Task: estimate the r²SCAN result for Ba5O(PO4)3 (space group P63/m).
Answer: CV at 50 K 118 J/(mol K), CV at 100 K 220 J/(mol K), CV at 200 K 323 J/(mol K), CV at 298 K 384 J/(mol K), CV at 600 K 470 J/(mol K) and CV at 1000 K 502 J/(mol K)